## Al0.75In0.25N/Ga0.6875Al0.3125N interface, coherently strained to (0001)-oriented In0.0625Ga0.9375N
HSE06 with spin–orbit coupling results
theoretical band gap of Al0.75In0.25N: 3.567 eV
theoretical band gap of Ga0.6875Al0.3125N: 3.680 eV